## (1 0 -2)-oriented Na$_{3}$AlS$_{3}$ surface in P2$_{1}$/c, terminated by Na over Na and 2 S, from the bulk band edges
r²SCAN results
surface electron affinity: 0.73 eV

## Zr3CuS in Cmcm
r²SCAN results
volume: 19.2 Å³/atom

## PuZn$_{2}$ in Fd-3m
r²SCAN results
states at the Fermi level: 0.71 per eV per atom

## (1 1 0)-oriented Rb$_{2}$AgRhCl$_{6}$ surface in Fm-3m, 10.5 Å thick film
r²SCAN results
surface energy: 0.30 J/m2

## Cu$_{2}$CdSiS$_{4}$ in I-42m
r2SCAN with spin–orbit coupling results
undoped conductivity over relaxation time (a, 900 K): 0.0019 ×10¹⁸ per Ω m s
undoped conductivity over relaxation time (c, 900 K): 0.0015 ×10¹⁸ per Ω m s

## RbPbGeO$_{3}$F in P-6m2
r2SCAN0 results
theoretical band gap: 5.14 eV

## Ca$_{3}$Ti$_{2}$O$_{7}$ (100)/tantalum(V) nitride (110) heterojunction, coincidence cell 2
r2SCAN+rVV10 with HSE06 band edges results
valence offset (film less substrate): -2.06 eV
conduction offset (film less substrate): -0.265 eV

## (0 1 0)-oriented Mg$_{2}$CdTe$_{3}$ surface in Cc
r²SCAN results
surface energy: 0.33 J/m2

## K$_{2}$PdS$_{2}$ in Immm
r²SCAN results
remark: without LO-TO splitting
highest zone-center phonon frequency: 321 cm-1

## SrGa$_{4}$Sn$_{4}$ in P4$_{2}$/nmc
r²SCAN results
resistivity times mean free path along worst axis: 23.8 ×10⁻¹⁶ Ω m²

## Ca$_{3}$Au$_{9}$Al$_{2}$ in Immm
r²SCAN results
volume: 20.4 Å³/atom

## Ag$_{2}$GeSeS$_{2}$ in Cmc2$_{1}$
HSE06 with spin–orbit coupling results
undoped Seebeck coefficient (900 K): -572 μV/K